Computed values

Task: estimate the PBEsol+DMFT result for tetragonal Ti2Ge (I4/mmm).
Answer: linear specific heat coefficient γ 4.935 mJ/(mol K²)

Q: What does PBEsol+DMFT give for orthorhombic Li2Ni4As3P (Amm2)?
A: The linear specific heat coefficient γ is 14.08 mJ/(mol K²).

Task: estimate the PBEsol+DMFT result for Sc3RhCo2 (P4/mmm).
Answer: linear specific heat coefficient γ 10.146 mJ/(mol K²)

Q: What does PBEsol+DMFT give for NiAgAl2 (Fm-3m)?
A: The linear specific heat coefficient γ is 2.316 mJ/(mol K²).

Q: What does PBEsol+DMFT give for the (010) orthorhombic Ta2NbAsP2 surface (Amm2) (t_film = 10.0 Å)?
A: The linear specific heat coefficient γ is 2.274 mJ/(mol K²).

Q: What does PBEsol+DMFT give for trigonal Co2Ga2Sn (P-3m1)?
A: The linear specific heat coefficient γ is 11.145 mJ/(mol K²).

In the lab, CoB (Pnma) shows a Sommerfeld coefficient of 0.66 mJ/(mol K²).
Q: What does PBEsol+DMFT give for orthorhombic cobalt monoboride (CoB) (Pnma)?
A: The linear specific heat coefficient γ is 0.488 mJ/(mol K²).

Q: What does PBEsol+DMFT give for tetragonal Ti4CoCu8Al3 (P4/mmm) (external pressure of 8 GPa)?
A: The linear specific heat coefficient γ is 56.93 mJ/(mol K²).

Q: What does PBEsol+DMFT give for rhombohedral VTa2SiC4 (R3m)?
A: The linear specific heat coefficient γ is 8.016 mJ/(mol K²).

Task: estimate the PBEsol+DMFT result for the (010) orthorhombic TiCoP surface (Pnma) (t_film = 3.5 Å).
Answer: linear specific heat coefficient γ 9.465 mJ/(mol K²)

Q: What does PBEsol+DMFT give for tetragonal LaRh2In2B (P4/mmm)?
A: The linear specific heat coefficient γ is 17.418 mJ/(mol K²).

Task: estimate the PBEsol+DMFT result for TiTa2C (Cmmm) (on the lattice of ZrTa2C).
Answer: linear specific heat coefficient γ 8.884 mJ/(mol K²)